{"formula": "InAl7As8", "sg": "Pmm2", "xc": "PET-OMAD-S (machine-learned potential)", "cell volume [Å³]": 376.0, "number of formula units Z": 1}
{"formula": "Mg3MnO4", "sg": "Pm-3m", "xc": "PET-OMat-S (machine-learned potential)", "cell volume (Z = 1) [Å³]": 81.63}
{"formula": "C6H7IN2S", "sg": "P-1", "xc": "r2SCAN+rVV10", "cell volume [Å³]": 409.7, "number of formula units Z": 2}
{"formula": "In3Ga4AlAs8", "sg": "Pm", "xc": "r2SCAN meta-GGA", "cell volume [Å³]": 397.3, "number of formula units Z": 1}
{"formula": "ZrTiTe4", "sg": "P2/m", "xc": "r2SCAN+rVV10", "cell volume [Å³]": 175.5, "number of formula units Z": 1, "volume per atom [Å³]": 29.25}
{"formula": "HfNb4", "sg": "C2/m", "xc": "DFT (PBEsol)", "cell volume [Å³]": 182.0, "number of atoms in the cell": 10}
{"formula": "Mg2AsI", "sg": "R3m", "xc": "r2SCAN+D3(BJ)", "cell volume (hexagonal axes, Z = 3) [Å³]": 372.8}
{"formula": "KLaSi2O6", "sg": "Fm-3m", "xc": "DFT (PBEsol)", "cell volume (Z = 4) [Å³]": 389.6, "volume per atom [Å³]": 9.739}